Simulation summary

Rb2SnTe4 (#62), temperature: 300, mass of: Rb, mass: 132.9 / Boltzmann equation in r²SCAN+rVV10, with Rb's mass set to 132.9 / r2SCAN Boltzmann-transport lattice thermal conductivity κ_lat at room temperature, averaged over x, y and z, with the mass of one element artificially changed 0.28 W/m·K / lattice thermal conductivity along the most conductive direction at room temperature (BTE, r2SCAN, atomic mass of one element changed) 0.32 W/m·K / r2SCAN BTE phonon thermal conductivity κph in the direction of poorest heat conduction at room temperature, with one element assigned a different mass 0.23 W/m·K / κ_lat anisotropy ratio (max/min) at room temperature from the r2SCAN phonon BTE with mass substitution on a single element 1.40 / isotopically pure average lattice thermal conductivity at room temperature (r2SCAN, BTE, one element's mass changed) 0.28 W/m·K / average frequency-normalised phonon broadening at room temperature from Boltzmann transport in r2SCAN with a modified mass for one element 5.10 %
Pt2SSe3 (#164), temperature: 300, mass of: Pt, mass: 96.0 / Boltzmann equation in r²SCAN+rVV10, with Pt's mass set to 96 / r2SCAN Boltzmann-transport lattice thermal conductivity κ_lat at room temperature, averaged over x, y and z, with the mass of one element artificially changed 41.11 W/m·K / lattice thermal conductivity along the most conductive direction at room temperature (BTE, r2SCAN, atomic mass of one element changed) 61.10 W/m·K / r2SCAN BTE phonon thermal conductivity κph in the direction of poorest heat conduction at room temperature, with one element assigned a different mass 1.14 W/m·K / κ_lat anisotropy ratio (max/min) at room temperature from the r2SCAN phonon BTE with mass substitution on a single element 53.74 / isotopically pure average lattice thermal conductivity at room temperature (r2SCAN, BTE, one element's mass changed) 43.86 W/m·K / average frequency-normalised phonon broadening at room temperature from Boltzmann transport in r2SCAN with a modified mass for one element 0.31 %